We ran r2SCAN+rVV10 shifted to the HSE06 gap on Au2BaSe4Sn in C222_1 and found that its refractive index in the long-wavelength limit is 2.87, its electronic contribution to the dielectric constant is 8.24, its index of refraction n for 589 nm light is 3.45, its long-wavelength refractive-index anisotropy is 0.318, its birefringence at 589 nm is 0.420 and its direct absorption onset at α = 1 μm⁻¹ is 1.48 eV.
We ran r2SCAN+rVV10 on the 1T-TaS2/monolayer Bi2Te3 contact and found that its unrelaxed work of separation W_sep is 0.276 J m⁻², its interfacial separation d_int is 3.319 Å and its work function Φ of the contact is 5.205 eV.
When a GdNbO4(110) slab in C2/c (top layer GdO, then O, from the bulk band edges) is calculated with HSE06, the surface ionisation energy is 6.25 eV.
When DyO2PmSe in P2_1/m is calculated with r2SCAN, the CBM effective mass is 0.71 m0.